{"compound": "Hf1 Mn2 Sb1", "space_group": "I4/mmm", "method": "r2SCAN", "conventional cell volume [Å³]": 148.3, "number of atoms in the cell": 8, "volume per atom [Å³]": 18.54}
{"compound": "Cs2YIO6", "space_group": "Fm-3m", "method": "r2SCAN+rVV10", "conventional cell volume (Z = 4) [Å³]": 608.4}
{"compound": "A15 tungsten", "method": "r2SCAN+rVV10", "cell volume [Å³]": 126.9, "number of atoms in the cell": 8}
{"compound": "Cr3 N4 W1", "space_group": "P6̄m2", "method": "SevenNet-0 (machine-learned potential)", "unit cell volume (8 atoms) [Å³]": 72.04, "volume per atom [Å³]": 9.005}
{"compound": "Al3InAs4", "space_group": "P-43m", "method": "GFN1-xTB (tight binding)", "cell volume [Å³]": 180.9, "number of formula units Z": 1}
{"compound": "SrCaNb2N2O4", "space_group": "I4mm", "method": "PBEsol", "unit cell volume [Å³]": 271.4, "number of atoms in the cell": 20}
{"compound": "Ga5 Sb3 Se3", "space_group": "Pmm2", "method": "PET-MAD-S 1.6 (machine-learned potential)", "unit cell volume [Å³]": 310.3, "number of atoms in the cell": 11}
{"compound": "Ag1 Co3 Ir1", "space_group": "R3m", "method": "SevenNet-l3i5 (machine-learned potential)", "conventional cell volume (hexagonal axes, Z = 3) [Å³]": 199.8}